DFT results

Compound & Space group & Method & Remark & Result \\
\hline
Ca2La2Zn & Cmcm & PBEsol & - & conventional cell volume 637.7 Å³; number of formula units Z 4 \\
Rh3Co5 & P2/m & SevenNet-0 (machine-learned potential) & - & conventional cell volume 96.63 Å³; number of formula units Z 1 \\
Ni$_{7}$Pt$_{4}$Te & Immm, #71 & r2SCAN & - & conventional cell volume (48 atoms) 680.2 Å³ \\
Co$_{6}$NiTa$_{2}$Ti$_{2}$ & P3m1, #156 & PBEsol & - & conventional cell volume (Z = 1) 138.0 Å³; volume per atom 12.55 Å³ \\
Hg3Al2Se6 & R3 & HSE06 & - & conventional cell volume (hexagonal axes, 33 atoms) 925.4 Å³ \\
RbSbV$_{2}$O$_{6}$ & I$\bar{4}$2m, #121 & PBEsol & doubtful & conventional cell volume (Z = 2) 222.7 Å³ \\
Tl$_{2}$SBr$_{3}$Cl$_{3}$ & Fmm2, #42 & r2SCAN & - & conventional cell volume (Z = 4) 1020 Å³ \\
MoRu$_{2}$Al & P4/mmm, #123 & PET-OMAD-S (machine-learned potential) & - & conventional cell volume (4 atoms) 54.93 Å³ \\